Simulation summary

formula	theory	remark	p-type barrier height [eV]
Au₃Rh on an a-ZrO₂ substrate	r2SCAN with HSE06 band edges	a learned potential made the glass; doubtful	3.024